Computed values

Within DFT (PBEsol), ScWO4 [Cmmm] is found to have a unit cell volume (12 atoms) of 137.9 Å³.

eta-AuSn4 [Ccce] was studied in revPBE, where its unit cell volume (20 atoms) equals 545.4 Å³.